Computed values

ScV3O9 in No. 15, (100)-oriented surface, terminated by a half layer of Sc, with O beneath | r2SCAN | surface energy per unit area: 0.8 J/m2
C15H19AuClN3O in No. 4 | r2SCAN+rVV10 | Cl quadrupolar coupling constant CQ (absolute value): 29.5 MHz | highest Cl NQR frequency: 14.7 MHz
Y4MnOS6 in No. 186 | r2SCAN | atomic volume: 20 A^3/atom
rock-salt MgO, vacancy–N defect pair (V_Mg–N_O) | HSE06 (remark: N_O–v_Mg(+5) may not be converged; N_O–v_Mg can rearrange into a lower defect; N_O(+4) may not be converged) | association energy (Fermi level at the valence band maximum, energy cost of separating the pair): 5.32 eV
C-type Y2O3, with r2SCAN cell and atomic positions | PBE0 | calculated direct band gap: 6.40 eV [expt.: band gap = 5.6 eV (approximate value)]
ZrMo4 in No. 87, (100)-oriented surface, thickness t = 7.2 Å | HSE06 | near-Fermi-level density of states (DOS, window half-width ≈ 0.2 eV): 0.638 states/eV per atom
Sc5Mg4Ag in No. 123 | r2SCAN | net magnetic moment μ: 0.0 Bohr magnetons per atom
Na6MnS4 in No. 186 | r2SCAN | E_f: -1.3 eV atom⁻¹